Compound & Space group & Case & Theory & Remark & Result \\
\hline
Li2AgNiCl6 & P1, No. 1 & - & r²SCAN+U & - & ΔE_hull 45 meV/atom; crystal density 3.26 g/cm3 \\
RhPtGa4 & P4/mmm, No. 123 & - & r2SCAN meta-GGA & - & average Bader charge of Rh -1.08 e; average Bader charge of Pt -1.35 e; average Bader charge of Ga 0.61 e \\
β-Al1.25Ga0.75O3/β-Al0.25Ga1.75O3 on β-Al1.25Ga0.75O3(001) & - & - & a dielectric-dependent hybrid + spin-orbit coupling & - & CBO (β-Al0.25Ga1.75O3 relative to β-Al1.25Ga0.75O3) -1.034 eV; theoretical band gap E_g of β-Al1.25Ga0.75O3 6.701 eV; theoretical band gap E_g of β-Al0.25Ga1.75O3 5.494 eV \\
Sc8ZnGa2 & C2/m, No. 12 & - & r2SCAN meta-GGA & - & compression modulus 66 GPa \\
Co3Cu & P-6m2, No. 187 & - & r2SCAN meta-GGA & - & density of electronic states g(E) within roughly 0.4 eV on either side of the Fermi level 0.837 states/eV per atom; spin polarization near E_F -66.69 %; highest spin moment of any atom 1.849 Bohr magnetons \\
C10H10O2S2 & C2/c & - & r²SCAN+rVV10 & - & ΔE_hull 240 meV/atom; E_coh 4.79 eV atom⁻¹; crystal density 1.55 g/cm3 \\
In2GaSiS3 & P-3m1, No. 164 & - & r2SCAN meta-GGA & - & theoretical Kane parameter E_p for the transition across the lowest direct bandgap 1.51 eV \\
ZrP2O6F2 & P-3m1, No. 164 & negative charge carriers (e⁻) & r²SCAN + spin-orbit coupling & - & thermoelectric power (TEP) at 300 K with doping of 1e+18 per cubic centimetre -573 uV/K; thermoelectric power (TEP) at 300 K with doping of 1e+19 per cubic centimetre -376 uV/K; thermoelectric power (TEP) at 300 K with doping of 1e+20 per cubic centimetre -189 uV/K; thermoelectric power (TEP) at 300 K with doping of 1e+21 per cubic centimetre -40 uV/K \\
Y4MgRu3 & P4/mmm, No. 123 & - & r2SCAN meta-GGA & - & principal EFG component V_zz at the Y site 3.27 ×10²¹ V/m²; asymmetry parameter η of the Y EFG tensor 0.77; principal EFG component V_zz at the Mg site 0.25 ×10²¹ V/m²; asymmetry parameter η of the Mg EFG tensor 0.00; magnitude of the Mg quadrupole coupling constant 1.22 MHz; max. NQR freq. (Mg) 0.367 MHz \\
(331)-oriented Li2NiSi surface & F-43m, No. 216 & without spin polarization & r2SCAN meta-GGA & - & E_surf 1.03 J m-2 \\
Eu5Zr3S12 & P-62m, No. 189 & - & HSE06 hybrid DFT & - & theoretical single-spin-channel band gap 2.03 eV \\
Sr3RhPd & P21/c, No. 14 & - & r2SCAN meta-GGA & - & mean Sr Bader volume 23.9 Å3; mean Rh Bader volume 41.1 Å3; mean Pd Bader volume 43.7 Å3 \\
C32H28Cu2N4O12 & P-1, No. 2 & - & HSE06 hybrid DFT & - & theoretical E_g (direct) 4.01 eV \\
gallium sesquitelluride (Ga2Te3) & Cc, No. 9 & Sb_Te, 4a site (0.17, 0.08, 0.39), most favorable growth conditions for the defect & r²SCAN+rVV10 with HSE06 band edges & - & formation energy with the Fermi level at midgap 0.50 eV \\
rhombohedral KPrO2(0001)/hexagonal GaS(0001) heterojunction & - & - & r²SCAN+rVV10 with HSE06 band edges & 4f levels left out & VBO (KPrO2 relative to GaS) 1.37 eV; CBO (KPrO2 relative to GaS) 4.12 eV \\
CaZnO2 & R-3m, No. 166 & - & HSE06 hybrid DFT & - & theoretical E_gap 4.44 eV \\